Simulation summary

Q: What does RPBE against the same mixture give for tetragonal TiGeSe in P4/nmm, #129 (compare: mixture)?
A: The energy in RPBE above the mixture of its competing phases is 71 meV per atom.